hybrid DFT (HSE06) run on AgZn2InTe4 (I-42m) finished: computed band gap = 1.53 eV